r²SCAN+rVV10 gives Ca8MgCd3As4Te6 (space group Pm) a unit cell volume (22 atoms) of 617.5 Å³.
r²SCAN+U gives MgFe3O5 (space group Cmcm) a unit cell volume (36 atoms) of 358.9 Å³.
r²SCAN+U predicts that CuFeO2 (space group P3m1) has a unit cell volume of 47.88 Å³ and a number of atoms in the cell of 4.
r²SCAN+rVV10 predicts that Ba4In2Te2Se5 (space group Pnma) has a unit cell volume of 2011 Å³ and a number of formula units Z of 4.